Simulation summary

r2SCAN+rVV10 run on Tl2Au2P2Se6 (No. 12), (110) facet, Se termination above Tl finished: E_surf = 0.2 J/m²
HSE12s run on Ti3Ru (No. 63), (010) facet, 13.3-Å-thick slab (remark: doubtful: it includes the strain energy of another functional's geometry) finished: E_surf = 2.1 J/m²
r2SCAN+rVV10 run on BiSb3O4Br4 (No. 38), (010) facet finished: E_surf = 0.4 J/m²
DFT (r2SCAN) run on Fe6Co (No. 166), (21-37) facet finished: E_surf = 2.7 J/m²